[r2SCAN+rVV10] monolayer MoSSe (S side down) on Cu(111): rigid work of separation = 0.980 J/m2, interlayer distance = 2.334 Å, contact work function = 5.026 eV, vacuum level shift on adding the 2D layer = -0.969 eV
[r2SCAN+rVV10] monolayer MoSe2 in contact with Ni(111): rigid work of separation = 1.212 J/m2, interlayer distance = 2.289 Å, contact work function = 5.030 eV, vacuum level shift on adding the 2D layer = -0.467 eV
[r2SCAN+rVV10] monolayer TiS3 in contact with Pb(111): rigid work of separation = 0.500 J/m2, interlayer distance = 3.228 Å, contact work function = 3.810 eV, vacuum level shift on adding the 2D layer = 1.131 eV
[r2SCAN+rVV10] monolayer WSSe (S side down) on Td-WTe2: rigid work of separation = 0.272 J/m2, interlayer distance = 3.416 Å, contact work function = 4.488 eV, vacuum level shift on adding the 2D layer = -0.588 eV
[r2SCAN+rVV10] monolayer MoS2 in contact with Tl(10-10): rigid work of separation = 0.457 J/m2, interlayer distance = 2.91 Å, contact work function = 3.66 eV, vacuum level shift on adding the 2D layer = 0.832 eV
[r2SCAN+rVV10] monolayer Bi2Te3 in contact with Ni(111): rigid work of separation = 1.42 J/m2, interlayer distance = 2.19 Å, contact work function = 5.03 eV, vacuum level shift on adding the 2D layer = -0.547 eV
[r2SCAN+rVV10] monolayer SnS in contact with NbSe2: rigid work of separation = 0.418 J/m2, interlayer distance = 3.02 Å, contact work function = 5.76 eV, vacuum level shift on adding the 2D layer = -0.815 eV
[r2SCAN+rVV10] monolayer MoSe2 in contact with Sc(10-10) (remark: the sheet didn't stay whole): rigid work of separation = 3.74 J/m2, interlayer distance = 1.64 Å, contact work function = 3.67 eV, vacuum level shift on adding the 2D layer = 1.06 eV
[r2SCAN+rVV10] monolayer ZrSe2 in contact with Pd(100): rigid work of separation = 1.480 J/m2, interlayer distance = 2.158 Å, contact work function = 5.182 eV, vacuum level shift on adding the 2D layer = 0.020 eV
[r2SCAN+rVV10] monolayer HfS2 in contact with IrO2(110): rigid work of separation = 0.381 J/m2, interlayer distance = 2.313 Å, contact work function = 6.006 eV, vacuum level shift on adding the 2D layer = -0.166 eV
[r2SCAN+rVV10] monolayer α-In2Se3 (octahedral In down) in contact with Tl(0001): rigid work of separation = 0.624 J/m2, interlayer distance = 2.89 Å, contact work function = 3.63 eV
[r2SCAN+rVV10] monolayer SnS in contact with In(001): rigid work of separation = 0.465 J/m2, interlayer distance = 3.09 Å, contact work function = 4.04 eV, vacuum level shift on adding the 2D layer = -0.105 eV
[r2SCAN+rVV10] monolayer GaS in contact with NiSi2(111): rigid work of separation = 0.288 J/m2, interlayer distance = 3.27 Å, contact work function = 4.53 eV, vacuum level shift on adding the 2D layer = -0.0813 eV
[r2SCAN+rVV10] monolayer Bi2Se3 in contact with AuAl2(111): rigid work of separation = 0.887 J/m2, interlayer distance = 2.507 Å, contact work function = 4.334 eV
[r2SCAN+rVV10] monolayer ZrSe3 in contact with NbS2: rigid work of separation = 0.297 J/m2, interlayer distance = 3.35 Å, contact work function = 6.24 eV, vacuum level shift on adding the 2D layer = -0.620 eV
[r2SCAN+rVV10] monolayer ZrNCl in contact with Ir(100): rigid work of separation = 0.413 J/m2, interlayer distance = 3.148 Å, contact work function = 5.736 eV, vacuum level shift on adding the 2D layer = -0.765 eV
[r2SCAN+rVV10] monolayer MoS2 in contact with ZrN(100): rigid work of separation = 1.23 J/m2, interlayer distance = 2.85 Å, contact work function = 2.21 eV, vacuum level shift on adding the 2D layer = 2.25 eV
[r2SCAN+rVV10] monolayer WS2 in contact with PtTe2: rigid work of separation = 0.278 J/m2, interlayer distance = 3.50 Å, contact work function = 4.39 eV, vacuum level shift on adding the 2D layer = 0.0748 eV
[r2SCAN+rVV10] monolayer ZrSe2 in contact with TiSe2: rigid work of separation = 0.253 J/m2, interlayer distance = 3.366 Å, contact work function = 5.506 eV, vacuum level shift on adding the 2D layer = -0.013 eV
[r2SCAN+rVV10] monolayer GaTe in contact with VTe2: rigid work of separation = 0.230 J/m2, interlayer distance = 3.84 Å, contact work function = 4.82 eV, vacuum level shift on adding the 2D layer = -0.102 eV
[r2SCAN+rVV10] monolayer ZrS2 in contact with 1T-TaSe2: rigid work of separation = 0.251 J/m2, interlayer distance = 3.34 Å, contact work function = 4.82 eV
[r2SCAN+rVV10] monolayer MoS2 on Ru(10-10): rigid work of separation = 1.88 J/m2, interlayer distance = 2.18 Å, contact work function = 4.83 eV, vacuum level shift on adding the 2D layer = 0.155 eV
[r2SCAN+rVV10] monolayer BiOBr in contact with HfTe2: rigid work of separation = 0.207 J/m2, interlayer distance = 3.55 Å, contact work function = 4.860 eV, vacuum level shift on adding the 2D layer = -0.031 eV
[r2SCAN+rVV10] monolayer MoTe2 in contact with PtTe: rigid work of separation = 0.343 J/m2, interlayer distance = 3.58 Å, contact work function = 4.77 eV, vacuum level shift on adding the 2D layer = -0.123 eV
[r2SCAN+rVV10] monolayer SnSe in contact with Ag(110): rigid work of separation = 0.972 J/m2, interlayer distance = 2.294 Å, contact work function = 4.217 eV, vacuum level shift on adding the 2D layer = -0.228 eV
[r2SCAN+rVV10] monolayer MoSe2 in contact with VS2: rigid work of separation = 0.320 J/m2, interlayer distance = 3.334 Å, contact work function = 5.664 eV, vacuum level shift on adding the 2D layer = -0.363 eV
[r2SCAN+rVV10] monolayer SnSe in contact with Cu(111): rigid work of separation = 1.123 J/m2, interlayer distance = 2.48 Å, contact work function = 4.890 eV, vacuum level shift on adding the 2D layer = -0.709 eV
[r2SCAN+rVV10] monolayer arsenene in contact with TiSe2: rigid work of separation = 0.307 J/m2, interlayer distance = 3.14 Å, contact work function = 5.54 eV, vacuum level shift on adding the 2D layer = -0.272 eV
[r2SCAN+rVV10] monolayer TiS3 on Ir(110) (remark: the sheet didn't stay whole): rigid work of separation = 2.875 J/m2, interlayer distance = 2.077 Å, contact work function = 4.929 eV
[r2SCAN+rVV10] monolayer MoSe2 in contact with Ta(100) (remark: the sheet didn't stay whole): rigid work of separation = 3.17 J/m2, interlayer distance = 2.06 Å, contact work function = 3.94 eV, vacuum level shift on adding the 2D layer = 0.603 eV
[r2SCAN+rVV10] monolayer WSSe (Se side down) in contact with Nb(110): rigid work of separation = 1.37 J/m2, interlayer distance = 2.46 Å, contact work function = 4.72 eV, vacuum level shift on adding the 2D layer = 0.111 eV
[r2SCAN+rVV10] monolayer GeS in contact with NiAl(110) (remark: the sheet didn't stay whole): rigid work of separation = 1.141 J/m2, interlayer distance = 2.437 Å, contact work function = 4.890 eV, vacuum level shift on adding the 2D layer = -0.281 eV